Simulation summary

At the MACE-MPA-0 (machine-learned potential) level, ordered CaAs0.25P2.75 in P1 (ε_biax = -1% in the (100) plane) shows an energy relative to the unstrained cell of 0.875 meV/atom and a mean in-plane stress, positive in tension of -0.621 GPa.
At the PBEsol level, ZnMo in Cmme shows a volume of 14.6 Å³ per atom.